Formula  Space group  Method  Result
CeOTe  F-43m  r2SCAN+D3(BJ)  unit cell volume (Z = 4) 298.6 Å³
Fe7InCN  F-43m  DFT-PBEsol  volume of the conventional unit cell (40 atoms) 420.7 Å³
TaW3  Cmmm  EAM (force field)  cell volume V 130.3 Å³; number of formula units Z 2
Nb9Mn2Ni2Ge  I4/mcm  DFT-PBE  unit-cell volume 899.9 Å³; number of atoms in the cell 56; volume per atom 16.07 Å³